Simulation summary

Ti2FeNi3ZnSn (space group R3m, no. 160) was studied in r2SCAN, where its total magnetic moment equals 0.00 μB per formula unit.
double perovskite Cs2AgAsCl6 was studied in r²SCAN+rVV10, where its total magnetic moment equals 0.00 μB per formula unit.
PbSn(BO3)2 (space group R-3c, no. 167) was studied in r2SCAN, where its total magnetic moment equals 0.00 μB per formula unit.
EuSc2O4I (space group P4/mmm, no. 123) was studied in PBEsol (remark: another spin order may be lower), where its net moment per formula unit equals 6.0 μB.
CaSnI4 (space group P2/m) was studied in r2SCAN, where its magnetic moment per formula unit equals 0.00 μB.
Within r²SCAN+rVV10, Hg3SeS2 (space group Fdd2, no. 43) is found to have a total magnetic moment of 0.00 μB per formula unit.
Heusler MnRh2Al was studied in MVS (remark: other calculations of this phase find no net moment), where its total magnetic moment per formula unit equals 4.44 μB.
TiRh3B (space group Pm-3m, no. 221) was studied in r2SCAN, where its net magnetic moment equals 0.00 μB per formula unit.
Within r²SCAN+rVV10, Y2CI (space group P63/mmc, no. 194) is found to have a magnetic moment of 0.00 μB/formula unit.
Within r2SCAN, VSBr (space group Pmmn) (remark: the magnetic order is undecided) is found to have a magnetic moment of 2.00 μB/formula unit.
Mn6MoW2 (space group Fmmm, no. 69) was studied in r2SCAN (remark: doubtful; another spin order may be lower), where its total magnetic moment per formula unit equals 14.60 μB.
Within r2SCAN, AlB2-type ytterbium diboride is found to have a total magnetic moment per formula unit of 0.00 μB.